formula; space group; functional; result
ReFeP; Pnma, No. 62; PET-OMat-S (machine-learned potential); "unit cell volume 142.6 Å³; number of atoms in the cell 12"
BaScLiSSe2; Cmcm, No. 63; vdW-DF3-opt1; "unit cell volume 546.4 Å³; number of formula units Z 4"